Computed values

At the PBEsol on HSE06 bands+SOC level, AlN ((0001) biaxial strain, ε = +1.5%) shows a 300 K electron mobility averaged over x, y and z of 735.4 cm²/(V s), a mean mobility of electrons parallel to the strained plane at T = 300 K of 876.4 cm²/(V s), an electron mobility μ$_⊥$ (perpendicular to the strained plane, T = 300 K) of 453.4 cm²/(V s), a directionally averaged hole mobility at 300 K of 80.50 cm²/(V s), a mean in-plane hole mobility at 300 K (plane of strain) of 37.17 cm²/(V s) and a component of the hole mobility tensor normal to the strained plane at 300 K of 167.2 cm²/(V s). In experiments on unstrained AlN (P63mc), the electron mobility is 426 cm²/(V s). In experiments on unstrained AlN (wurtzite, P63mc), the hole mobility is 14 cm²/(V s) (highest value).

At the PBEsol on HSE06 bands+SOC level, antifluorite Na$_2$Se (at 1 GPa) shows a 300 K electron mobility averaged over x, y and z of 117.3 cm²/(V s).

According to PBEsol on HSE06 bands+SOC, InP ([110] axis strained uniaxially by -2.4%) has a 300 K electron mobility averaged over x, y and z of 3624 cm²/(V s), an electron mobility parallel to the applied stress at 300 K of 3519 cm²/(V s), a mean electron mobility transverse to the applied stress at 300 K of 3676 cm²/(V s), a directionally averaged hole mobility at 300 K of 363.7 cm²/(V s), a hole mobility along the stress direction at 300 K of 780.6 cm²/(V s) and a mean hole mobility transverse to the applied stress at 300 K of 155.3 cm²/(V s). As measured, InP (cubic, -43m, F-43m) has an electron mobility of 4600 cm²/(V s) (300 K, undoped). As measured, unstrained InP (cubic, F-43m) has a hole mobility of 150 cm²/(V s) (300 K).

According to PBEsol on HSE06 bands+SOC, CdBeSSe in P3m1 ((0001) biaxial strain, ε = -2.25%) has a 300 K electron mobility averaged over x, y and z of 382.2 cm²/(V s), a mean mobility of electrons parallel to the strained plane at T = 300 K of 297.6 cm²/(V s), an electron mobility μ$_⊥$ (perpendicular to the strained plane, T = 300 K) of 551.3 cm²/(V s), a directionally averaged hole mobility at 300 K of 76.78 cm²/(V s), a mean in-plane hole mobility at 300 K (plane of strain) of 99.58 cm²/(V s) and a component of the hole mobility tensor normal to the strained plane at 300 K of 31.17 cm²/(V s).